Computed values

Compound	Symmetry	Theory	Remark	Total magnetic moment [μB/formula unit]
orthorhombic W2Co3Si	Cmcm, No. 63	DFT (r2SCAN)	the magnetic order is undecided	0.00
monoclinic vanadium diarsenide (VAs2)	C2/m, No. 12	DFT (r2SCAN)	-	0.00
monoclinic Co2MnF6	Cm, No. 8	r2SCAN+U	-	5.00
cubic Ca3Pt4Cd8	Fm-3m, No. 225	DFT (r2SCAN)	-	0.00